DFT results

Calculations on the As_{i} defect in Ag2VO2(AsO4) (#2) with r2SCAN with HSE06 band edges (remark: further charges may be stable) yield a relaxation energy E_rel (hole capture, initial charge +2) of 0.87 eV and a PL band width W(300 K) for hole capture by the +2 state of 0.54 eV.